First-principles data

Compound & Symmetry & Functional & Result \\
\hline
Zr2Si3C2Ge3 & R3m & DFT-PBE & unit cell volume (hexagonal axes) 537.0 Å³; number of atoms in the cell 30 \\
AlC3Nb4 MAX phase & - & DFT-PBEsol & unit cell volume 203.5 Å³; number of atoms in the cell 16 \\
ZnN6 & P21/c & r2SCAN+D3(BJ) & volume of the unit cell 377.0 Å³; number of formula units Z 4 \\
Ge2Si & P-3m1 & DFT-PBEsol & unit-cell volume (Z = 2) 131.6 Å³ \\